Within rVV10, Mo2 Se10 Sn2 V1 [P-3m1] is found to have a unit cell volume (Z = 1) of 352.9 Å³ and a volume per atom of 23.53 Å³.
In2 N3 Sc1 [P3m1] was studied in r2SCAN, where its unit cell volume (12 atoms) equals 182.8 Å³ and its volume per atom equals 15.23 Å³.
Within r²SCANh, As1 In8 Mg16 N32 P7 [Cm] is found to have a unit cell volume of 1526 Å³ and a number of formula units Z of 2.
Within PBEsol, Nb1 Si4 Ti1 [Amm2] is found to have a cell volume V of 171.3 Å³ and a number of atoms in the cell of 12.
Within HSE06+D3(BJ), In1 S3 Sc1 [Cmc21] is found to have a volume of the unit cell of 446.6 Å³ and a number of atoms in the cell of 20.
Within PBE, C5 Nb4 P3 Ta4 [Cm] is found to have a unit cell volume of 428.9 Å³ and a number of formula units Z of 2.
Ag1 Pt5 Sc6 [Immm] was studied in r2SCAN, where its unit cell volume equals 432.0 Å³, its number of formula units Z equals 2 and its volume per atom equals 18.00 Å³.
Sr2AlSbO6 [Fm-3m] was studied in r²SCAN+rVV10, where its cell volume (Z = 4) equals 465.6 Å³ and its volume per atom equals 11.64 Å³.
As2 La2 Pd1 [P63/mmc] was studied in r²SCAN-L, where its unit cell volume (Z = 2) equals 254.0 Å³.
magnesium telluride [F-43m] was studied in LDA, where its unit-cell volume equals 257.6 Å³, its number of atoms in the cell equals 8 and its volume per atom equals 32.20 Å³.
N8 O2 Ti9 [P-1] was studied in r2SCAN, where its unit-cell volume (19 atoms) equals 186.6 Å³.
Cu1 Ga1 Ni1 Sr1 [R3m] was studied in rVV10, where its unit cell volume (hexagonal axes) equals 247.2 Å³ and its number of atoms in the cell equals 12.
Within r2SCAN, La2PdGe [P21/m] is found to have a cell volume V (Z = 2) of 216.1 Å³ and a volume per atom of 27.01 Å³.
SrCaCu(PO4)2 [P-1] was studied in r²SCAN+U, where its cell volume equals 325.0 Å³, its number of formula units Z equals 2 and its volume per atom equals 12.50 Å³.
Within r2SCAN, N20 Sc9 Zr10 [R-3m] is found to have a conventional cell volume (hexagonal axes) of 1389 Å³ and a number of atoms in the cell of 117.
Within r²SCAN+U, As4 Ni3 O16 Zn3 [P21/c] is found to have a cell volume V of 623.0 Å³ and a number of formula units Z of 2.